[AM05] MnCoAgGe (space group No. 216) (remark: another spin order may be lower): total spin moment per formula unit = 4.03 μB
[DFT (r2SCAN)] AgFeCl3 (space group No. 161): total spin moment per formula unit = 0.00 μB